Calculated properties

r2SCAN+rVV10 run on amorphous Sb28Se52S20 (remark: a learned potential made the glass) finished: vibrational entropy at 300 K = 5.10 k_B per atom, vibrational zero-point energy = 25.6 meV/atom
r²SCAN run on strontium lanthanum rhodium arsenide SrLa2Rh4As4 [Pmmm, #47] finished: formation energy relative to the convex hull = 30 meV/atom, atomization energy per atom = 5.00 eV/atom, density of states at the Fermi level = 0.45 per eV per atom, Sommerfeld parameter γ from the bare DOS at E_F = 11.6 mJ/(mol K²), mass density = 7.93 g/cc
r²SCAN run on HfAu [P4/nmm] finished: formation energy relative to the convex hull = 0.0 meV/atom, atomization energy per atom = 5.48 eV/atom, density of states at the Fermi level = 0.47 per eV per atom, Sommerfeld parameter γ from the bare DOS at E_F = 2.20 mJ/(mol K²), mass density = 16.17 g/cc, ΔH_f (incl. SOC) = -0.606 eV/atom
r²SCAN run on Cs-Na-Au compound CsNaAu [I4/mmm, #139] finished: formation energy relative to the convex hull = 15 meV/atom, atomization energy per atom = 1.98 eV/atom, density of states at the Fermi level = 0.35 per eV per atom, Sommerfeld parameter γ from the bare DOS at E_F = 2.49 mJ/(mol K²), mass density = 5.14 g/cc, ΔH_f (incl. SOC) = -0.233 eV/atom
r2SCAN+rVV10 run on amorphous Ge22In13Se65 (remark: a learned potential made the glass) finished: vibrational entropy at 300 K = 4.87 k_B per atom, vibrational zero-point energy = 27.0 meV/atom
r2SCAN, quasi-harmonic to first order, at constant pressure, with the electrons' part, if any run on 3C-CSi finished: r2SCAN-calculated heat capacity Cp at 300 K = 26.8 J/(mol K); vs measured: heat capacity 27.6 J/(mol K) (β, 298 K, whisker)
r²SCAN run on Ni-Au compound NiAu6 [C2/m, #12] finished: formation energy relative to the convex hull = 78 meV/atom, atomization energy per atom = 3.52 eV/atom, density of states at the Fermi level = 0.45 per eV per atom, Sommerfeld parameter γ from the bare DOS at E_F = 7.42 mJ/(mol K²), mass density = 17.52 g/cc
r²SCAN run on Ca-Mg-In compound Ca3Mg4In4 [Immm, #71] finished: formation energy relative to the convex hull = 19 meV/atom, atomization energy per atom = 2.43 eV/atom, density of states at the Fermi level = 0.49 per eV per atom, Sommerfeld parameter γ from the bare DOS at E_F = 12.6 mJ/(mol K²), mass density = 3.78 g/cc